Calculated properties

orthorhombic ErCuS2 in #62, at a temperature of 300 K / r2SCAN / median mean free path of heat carriers 39 nm / κ-weighted median phonon speed 2.1 km s⁻¹ / median lifetime of the phonons responsible for heat conduction 15 ps
monoclinic SrSiN2 in #14, at a temperature of 600 K / r2SCAN / median mean free path of heat carriers 1.8 nm / κ-weighted median phonon speed 2.8 km s⁻¹ / median lifetime of the phonons responsible for heat conduction 0.96 ps
NiAs-type ScTe, at a temperature of 300 K / r²SCAN+rVV10 / median mean free path of heat carriers 41 nm / κ-weighted median phonon speed 2.5 km s⁻¹ / median lifetime of the phonons responsible for heat conduction 15 ps
tetragonal CuAuIn2Te4 in #121, at a temperature of 300 K / r²SCAN+rVV10 / median mean free path of heat carriers 12 nm / κ-weighted median phonon speed 1.4 km s⁻¹ / median lifetime of the phonons responsible for heat conduction 7.6 ps
half-Heusler HfIrSb, at a temperature of 300 K / r2SCAN / median mean free path of heat carriers 54 nm / κ-weighted median phonon speed 2.2 km s⁻¹ / median lifetime of the phonons responsible for heat conduction 24 ps
orthorhombic AgPd2(PO4)2 in #70, at a temperature of 300 K / r2SCAN / median mean free path of heat carriers 50 nm / κ-weighted median phonon speed 2.7 km s⁻¹ / median lifetime of the phonons responsible for heat conduction 18 ps
tetragonal Mg2SnO4 in #91, at a temperature of 300 K / r2SCAN / median mean free path of heat carriers 200 nm / κ-weighted median phonon speed 4.0 km s⁻¹ / median lifetime of the phonons responsible for heat conduction 34 ps
monoclinic Mn2CrSe3S in #8, at a temperature of 600 K / r2SCAN / median mean free path of heat carriers 4.9 nm / κ-weighted median phonon speed 2.1 km s⁻¹ / median lifetime of the phonons responsible for heat conduction 2.3 ps
tetragonal Cu2WTe4 in #111, at a temperature of 600 K / r²SCAN+rVV10 / median mean free path of heat carriers 27 nm / κ-weighted median phonon speed 1.5 km s⁻¹ / median lifetime of the phonons responsible for heat conduction 15 ps
monoclinic NdAl3(BO3)4 in #15, at a temperature of 300 K / r2SCAN / median mean free path of heat carriers 20 nm / κ-weighted median phonon speed 3.1 km s⁻¹ / median lifetime of the phonons responsible for heat conduction 7.2 ps
LiFeSe4O10 in Pnc2, at 300 K / r²SCAN+U / median mean free path of heat carriers 17 nm / κ-weighted median phonon speed 2.3 km s⁻¹ / median lifetime of the phonons responsible for heat conduction 7.1 ps
triclinic CaFeP2O7 in #2, at a temperature of 300 K / r²SCAN+U / median mean free path of heat carriers 2.1 nm / κ-weighted median phonon speed 2.3 km s⁻¹ / median lifetime of the phonons responsible for heat conduction 0.95 ps
scheelite ThGeO4, at a temperature of 600 K / r2SCAN / median mean free path of heat carriers 28 nm / κ-weighted median phonon speed 2.7 km s⁻¹ / median lifetime of the phonons responsible for heat conduction 9.4 ps
monoclinic Ba6TeSe2S3 in #12, at a temperature of 600 K / r²SCAN+rVV10 / median mean free path of heat carriers 20 nm / κ-weighted median phonon speed 1.8 km s⁻¹ / median lifetime of the phonons responsible for heat conduction 9.8 ps
orthorhombic Rb2MnSe2 in #72, at a temperature of 300 K / r²SCAN+rVV10 / median mean free path of heat carriers 12 nm / κ-weighted median phonon speed 1.5 km s⁻¹ / median lifetime of the phonons responsible for heat conduction 6.5 ps
Ba2Ag(PO4)2 in C2/m, at 300 K / r2SCAN / median mean free path of heat carriers 27 nm / κ-weighted median phonon speed 2.3 km s⁻¹ / median lifetime of the phonons responsible for heat conduction 10 ps
monoclinic ZrPN3 in #15, at a temperature of 300 K / r2SCAN / median mean free path of heat carriers 58 nm / κ-weighted median phonon speed 4.5 km s⁻¹ / median lifetime of the phonons responsible for heat conduction 12 ps
monoclinic Ca2SiO4 in #14, at a temperature of 300 K / r2SCAN / median mean free path of heat carriers 24 nm / κ-weighted median phonon speed 3.5 km s⁻¹ / median lifetime of the phonons responsible for heat conduction 5.8 ps
monoclinic CuGeSiP3 in #8, at a temperature of 600 K / r2SCAN / median mean free path of heat carriers 150 nm / κ-weighted median phonon speed 3.4 km s⁻¹ / median lifetime of the phonons responsible for heat conduction 38 ps
monoclinic YScSi2O7 in #5, at a temperature of 600 K / r2SCAN / median mean free path of heat carriers 16 nm / κ-weighted median phonon speed 3.6 km s⁻¹ / median lifetime of the phonons responsible for heat conduction 3.7 ps
monoclinic Cu2ZnSnTe2Se2 in #5, at a temperature of 300 K / r²SCAN+rVV10 / median mean free path of heat carriers 130 nm / κ-weighted median phonon speed 2.1 km s⁻¹ / median lifetime of the phonons responsible for heat conduction 57 ps
monoclinic MgBe2Se3 in #9, at a temperature of 300 K / r2SCAN / median mean free path of heat carriers 150 nm / κ-weighted median phonon speed 2.7 km s⁻¹ / median lifetime of the phonons responsible for heat conduction 50 ps
ScGe in Cmcm, at 300 K / r2SCAN / median mean free path of heat carriers 39 nm / κ-weighted median phonon speed 2.9 km s⁻¹ / median lifetime of the phonons responsible for heat conduction 11 ps
tetragonal ordered AgIn0.5Al0.5Se2 in #82, at a temperature of 300 K / r²SCAN+rVV10 / median mean free path of heat carriers 4.0 nm / κ-weighted median phonon speed 1.2 km s⁻¹ / median lifetime of the phonons responsible for heat conduction 3.6 ps